r2SCAN+rVV10 and r2SCAN predicts that BaYS₂F (space group P4/mmm, No. 123) has a mean LO phonon frequency ωLO of 26 meV. r2SCAN+rVV10 and r2SCAN gives BiGaS3 (space group Ama2) a mean LO phonon frequency ωLO of 30 meV. r2SCAN gives CuInZrSe₂S (space group Cmcm, No. 63) a mean LO phonon frequency ωLO of 20 meV. r2SCAN predicts that strontium vanadate fluorapatite (Sr₅V₃O₁₂F) has a mean LO phonon frequency ωLO of 44 meV. r2SCAN gives Bi6MoO12 (space group R-3) a mean LO phonon frequency ωLO of 56 meV. r2SCAN gives Na₁₀SrSn₁₂ (space group I-43m, No. 217) a mean LO phonon frequency ωLO of 18 meV. r2SCAN predicts that Sr2Zr3O8 (space group C2/m) has a mean LO phonon frequency ωLO of 70 meV. r2SCAN predicts that GaAlN2 (space group P3m1) has a mean LO phonon frequency ωLO of 101 meV. r2SCAN+rVV10 and r2SCAN predicts that BiScS₃ (space group P2₁/m, No. 11) has a mean LO phonon frequency ωLO of 32 meV. r2SCAN gives Cu₆TaVS₈ (space group P-4m2, No. 115) a mean LO phonon frequency ωLO of 44 meV. r2SCAN gives SrCa2BN3 (space group P4/mmm) a mean LO phonon frequency ωLO of 56 meV. r2SCAN predicts that Ba₂HfO₄ (space group I4/mmm, No. 139) has a mean LO phonon frequency ωLO of 59 meV. r2SCAN predicts that CsIO₃ (space group R3m, No. 160) has a mean LO phonon frequency ωLO of 29 meV. r2SCAN gives Sr₂GaAlS₅ (space group Cmc2₁, No. 36) a mean LO phonon frequency ωLO of 32 meV. r2SCAN predicts that RuAsTe (space group P2₁/c, No. 14) has a mean LO phonon frequency ωLO of 33 meV.